## CeTi2O6 in C2/c, monoclinic
r2SCAN results
unit cell volume (36 atoms): 423.4 Å³
volume per atom: 11.76 Å³

## AgZn2AlSe3S in Cm
PET-MAD-S 1.6 (machine-learned potential) results
unit cell volume: 364.5 Å³
number of formula units Z: 2

## V4AgS8 in I-4m2, tetragonal
r2SCAN+D3(BJ) results
unit cell volume: 449.8 Å³
number of atoms in the cell: 26
volume per atom: 17.30 Å³

## FeCo4Ni3 in R3m, rhombohedral
PBEsol results
unit cell volume (hexagonal axes): 251.6 Å³
number of formula units Z: 3